Computed values

formula, symmetry, functional, remark, result
Ho5Ir2O12, C2/m, DFT (r2SCAN), 4f moments left out; the magnetic order is undecided, max. atomic moment 0.65 μ_B; μ_0M_s 0.14 T; abs(P(EF)) 100 %; energy change from FM to the most stable non-FM ordering 0.0 meV per magnetic atom
LaHfCo6B4, Pmmm, DFT (r2SCAN), -, max. atomic moment 0.66 μ_B; μ_0M_s 0.00 T; abs(P(EF)) 0.00 %
Ca5VO6, C2/m, hybrid DFT (HSE06), -, max. atomic moment 2.31 μ_B; μ_0M_s 0.00 T; energy change from FM to the most stable non-FM ordering -4 meV per magnetic atom
AgNiVO4, Pnma, r2SCAN+rVV10, -, max. atomic moment 1.61 μ_B; μ_0M_s 0.00 T; energy change from FM to the most stable non-FM ordering -5 meV per magnetic atom